First-principles data

According to r2SCAN, Y$_2$ScGe$_2$ in P4/mbm, tetragonal has a magnon bandwidth of 69 meV.

At the r2SCAN level, Ta$_2$RuPd in P4/mmm, tetragonal shows a nearest neighbours (Ta–Ru) of 2.72 Å and a nearest neighbours (Ta–Pd) of 2.88 Å.

At the r2SCAN level, ZnCo$_4$Se$_8$ in F-43m, cubic shows an interband ε2 (3 eV) of 9.1 and an interband ε2 (5 eV) of 5.3.

According to HISS, the (001) surface of Ru2CoAl2 in I4/mmm (21.1 Å film) (remark: doubtful: it includes the strain energy of another functional's geometry) has a surface energy of 1.31 J/m2.

According to r²SCAN+D4, alpha-germanium monosulfide has a density of 4.14 g/cm³ and an energy above competing phases of 35 meV/atom. As measured, it has a density of 4.24 g/cm³ (orthorhombic, single crystal, calculated from X-ray cell).

At the r2SCAN level, ordered Sn$_{0.5}$Ge$_{0.5}$Se$_2$ in P-42c, tetragonal shows a median energy of the optical transitions of 4.910 eV.

According to HSE06, YRuGa3 in Pm-3m has a density of states within about 0.4 eV of the Fermi level of 0.330 states/eV per atom.

According to r²SCAN+D3(BJ)-ATM, V$_{\mathrm{N}}^{0}$ in Ti$_4$AlSiN$_2$ in P-6m2, hexagonal (pure-element reservoirs, 32-atom supercell) has a formation energy of 4.75 eV.

According to HSE06, La2Er2In2O in I4/mmm has a calculated band gap of 0.00 eV.

At the r²SCAN+rVV10 level, In$_3$NbS$_6$ in I-4m2, tetragonal (remark: the magnetic order is undecided) shows a magnetic moment of 0.00 μB/atom.

According to r²SCAN+rVV10 shifted to the HSE06 gap, YAg$_5$Te$_4$ in Immm, orthorhombic has a refractive index at long wavelengths of 3.26, an electronic permittivity of 10.6, a refractive index at 589 nm of 3.63, a birefringence at long wavelengths of 0.353, a birefringence at 589 nm of 0.694 and an onset of direct absorption at 1 per μm of 0.78 eV.

At the r²SCAN+U+rVV10 level, CsKMnCl$_4$ in P2$_1$/m, monoclinic shows a quadrupole coupling size (K) of 2.02 MHz, a highest NQR line (K) of 1.09 MHz, a field gradient Vzz (Mn) of -1.39 ×10²¹ V/m², a field gradient's asymmetry (Mn) of 0.83, a quadrupole coupling size (Mn) of 11.1 MHz and a highest NQR line (Mn) of 3.01 MHz.